DFT results

Compound  Space group  System  Method  Remark  Result  measured
C16H10Se4  P21/c  -  r2SCAN+rVV10 shifted to the HSE06 gap  -  index of refraction at 589 nm for light polarized 26° from the c-axis 2.00; refractive index at 589 nm for light polarized along b 2.32; principal refractive index at 589 nm (24° from a) 2.77  -
hexagonal CaZnOS  P6₃mc, no. 186  H in an interstitial position (Hᵢ), under the most favorable growth conditions for the defect  r2SCAN with HSE06 band edges  -  defect formation enthalpy with the Fermi energy at midgap 1.33 eV  -
CaRhP  I41md  -  r²SCAN  -  electronic DOS at the Fermi energy 0.50 per eV per atom  -
monoclinic Rb₃LaV₂O₈  P2₁/m, no. 11  -  r²SCAN  -  ΔEf -2.8 eV/atom  -
orthorhombic AgMnSnS₄  Imma, no. 74  (110) slab, terminated by a half layer of Ag over S  r²SCAN  -  averaged surface energy E_surf 0.45 J m-2; isotropic part of the mean tensile surface stress 1.6 N/m  -
chalcophanite (ZnMn₃O₇·3H₂O)  -  -  r2SCAN+U+rVV10  -  shear elastic modulus 47.1 GPa; E 121 GPa; Poisson ratio 0.28; theoretical density 3.94 g/cm3; bulk modulus under hydrostatic loading 83.6 GPa; universal anisotropy index A^U 2.4  density = 4 g/cm³ (chalcophanite)
In/diamond (100) contact  -  -  r²SCAN  -  interfacial energy 4.13 J m-2  -
monoclinic Ca₂VN₃  C2/c, no. 15  -  r²SCAN  -  elastic constant C44 60.1 GPa; elastic constant C55 56.5 GPa; elastic constant C66 36.1 GPa; elastic constant C15 -10.2 GPa; elastic constant C25 -18.2 GPa; elastic constant C35 4.2 GPa  -
cubic HoPtBi  F4̄3m, no. 216  electrons  r2SCAN+SOC  The undoped crystal's own electrons and holes change the coefficient by 10 μV/K or more up to 10¹⁹ per cm³ at 300 K, up to 10²⁰ at 600 K and up to 10²⁰ at 900 K, and the second set's often at heavier doping and lower temperature too. Those values hang on the overlap, and on giving electrons and holes the same relaxation time. In the DFT code and without spin-orbit coupling, HSE06 gives these bands no gap  S (300 K, doping 1e+18 cm⁻³) -65 μV/K; S (300 K, doping 1e+19 cm⁻³) -74 μV/K; S (300 K, doping 1e+20 cm⁻³) -72 μV/K; S (300 K, doping 1e+21 cm⁻³) -31 μV/K  -
amorphous Fe-P-Co-B (21 at.% P, 17 at.% Co and 14 at.% B, balance Fe)  -  -  r²SCAN  a learned potential made the glass  mass per unit volume 6.91 g/cm3  -
tetragonal Zr₂V₂Ru  I4/mmm, no. 139  -  r²SCAN  -  logarithmic derivative of the magnetic moment with respect to volume 2.60; bulk modulus under hydrostatic loading 133 GPa  -
monoclinic Fe₃Ga₄  C2/m, no. 12  T/K = 300  r²SCAN  -  median phonon mean free path for heat conduction 22 nm; v_median of heat-carrying phonons 2.5 km/s; median relaxation time τ of the heat carriers 7.6 ps  -